First-principles data

Within r2SCAN, NbMoN [No. 156] is found to have a unit cell volume (3 atoms) of 38.91 Å³ and a volume per atom of 12.97 Å³. Ca2NiAs2 [C2/m] was studied in r2SCAN, where its cell volume equals 430.8 Å³ and its number of formula units Z equals 4. Within r2SCAN, GeTcO4 [No. 109] is found to have a cell volume (Z = 4) of 246.2 Å³. In3Al2NP4 [No. 8] was studied in PBEsol, where its cell volume V equals 418.1 Å³ and its number of atoms in the cell equals 20. orthorhombic strontium stannate [No. 62] was studied in r2SCAN, where its volume of the unit cell (20 atoms) equals 265.0 Å³ and its volume per atom equals 13.25 Å³. Cd7HgS6Se2 [No. 156] was studied in PBEsol, where its unit cell volume equals 411.8 Å³ and its number of atoms in the cell equals 16. PbO [Fm-3m] was studied in PBEsol, where its volume of the conventional unit cell (Z = 4) equals 138.9 Å³. Within PBEsol, TlBiCl4 [No. 65] is found to have a cell volume of 412.3 Å³ and a number of atoms in the cell of 12. Cs7Ni2F11 [No. 139] was studied in PBEsol, where its cell volume (Z = 2) equals 813.6 Å³ and its volume per atom equals 20.34 Å³. Within r2SCAN, KSi2O3F3 [No. 216] is found to have a conventional cell volume of 797.8 Å³, a number of atoms in the cell of 72 and a volume per atom of 11.08 Å³. Within r2SCAN, La3Cu4As4O2 [No. 139] is found to have a volume of the conventional unit cell (Z = 2) of 471.9 Å³ and a volume per atom of 18.15 Å³. Within r2SCAN+rVV10, RbFeSeS [C2/m] is found to have a volume of the conventional unit cell (Z = 4) of 437.9 Å³.